According to PET-OMat-S (machine-learned potential), SrLuFe2O5 [P4/mmm] has a unit cell volume (Z = 1) of 113.3 Å³ and a volume per atom of 12.59 Å³.

At the r2SCAN level, ScPtBe [P6_3/mmc, no. 194] shows a unit cell volume (6 atoms) of 93.06 Å³ and a volume per atom of 15.51 Å³.

At the PBEsol level, PbCdSe2 [Pmn2_1, no. 31] shows a unit cell volume (8 atoms) of 209.5 Å³ and a volume per atom of 26.18 Å³.

At the PBEsol level, CdS [R3m] shows a unit cell volume (hexagonal axes) of 444.7 Å³ and a number of formula units Z of 9.

According to PBE, Zr6Mn7Ga8Ge8 [I4/mmm, no. 139] has a unit cell volume of 932.6 Å³ and a number of atoms in the cell of 58.

According to PBEsol, InBr [Cmcm, no. 63] has a unit cell volume (8 atoms) of 242.1 Å³.

According to LDA, BaSrBiSbO6 [R3, no. 146] has a unit cell volume (hexagonal axes, 30 atoms) of 444.5 Å³.

According to SevenNet-l3i5+D3(BJ) (machine-learned potential), CO2 [C2/c, no. 15] has a unit cell volume of 193.3 Å³ and a number of atoms in the cell of 12.

At the r2SCAN level, ZnInGaHfN4 [Pm] shows a unit cell volume of 107.7 Å³ and a number of formula units Z of 1.

At the PBEsol level, ZrPt2Ga [P42/mmc] shows a unit cell volume (Z = 4) of 262.2 Å³ and a volume per atom of 16.39 Å³.

According to LAK, RuPd [P4/mmm, no. 123] has a unit cell volume of 30.16 Å³, a number of formula units Z of 1 and a volume per atom of 15.08 Å³.

According to PBEsol, Fe2CoCu [Cmcm, no. 63] has a unit cell volume of 176.7 Å³ and a number of formula units Z of 4.

According to OFR2, Pb3Si2C3 [Fmm2, no. 42] has a unit cell volume of 617.0 Å³, a number of atoms in the cell of 32 and a volume per atom of 19.28 Å³.

At the PBEsol level, thortveitite-type Ca2As2O7 [C2/m, no. 12] shows a unit cell volume (22 atoms) of 318.2 Å³.

According to SevenNet-0+D3(BJ) (machine-learned potential), Zn5S4Te [R3m, no. 160] has a unit cell volume (hexagonal axes) of 633.8 Å³ and a number of formula units Z of 3.

According to PBE, RuPb2 [P4_2/mnm, no. 136] has a unit cell volume of 161.6 Å³ and a number of formula units Z of 2.